DFT results

Within r2SCAN+rVV10, P4/nmm LaCuOSe(102) on P63/mmc WS2(0001) is found to have a work per unit area to separate the interface into two free surfaces of 0.440 J/m2, a shortest nearest-neighbour distance across the interface of 2.36 Å and an interfacial dipole energy of -0.255 eV.
Within HSE06 + spin-orbit coupling, In0.6875Al0.3125P/GaAs0.4375P0.5625 on GaAs(001) is found to have a CBO (GaAs<sub>0.4375</sub>P<sub>0.5625</sub> − In<sub>0.6875</sub>Al<sub>0.3125</sub>P) of -0.043 eV, a VBO (In<sub>0.6875</sub>Al<sub>0.3125</sub>P − GaAs<sub>0.4375</sub>P<sub>0.5625</sub>) of -0.383 eV, a theoretical E<sub>g</sub>(In<sub>0.6875</sub>Al<sub>0.3125</sub>P) of 2.137 eV and a theoretical E<sub>g</sub>(GaAs<sub>0.4375</sub>P<sub>0.5625</sub>) of 1.711 eV.
cubic TiMnCoGe in F-43m was studied in r²SCAN, where its electron Fröhlich coupling constant equals 0.377, its electron-polaron binding energy E<sub>b</sub> equals 17 meV, its electron effective mass including polaronic renormalisation equals 2.5 m0, its Fröhlich electron-phonon coupling parameter for holes equals 0.168, its hole polaron binding energy equals 7.6 meV and its polaron effective mass m<sub>p</sub>* (holes) equals 0.52 m0.
tetragonal TaPt in P4/mmm was studied in r²SCAN, where its bare conduction-electron plasma energy E<sub>p</sub> equals 6.56 eV, its smallest eigenvalue of the unscreened plasma frequency tensor equals 6.24 eV, its energy of the lowest plasmon mode equals 14.32 eV, its localized surface plasmon resonance quality factor −ε<sub>1</sub>/ε<sub>2</sub> at 633 nm equals 0.14, its solar absorptance of an opaque sample equals 38 % and its visible transmittance T<sub>vis</sub> at a film thickness of 10 nm equals 16 %.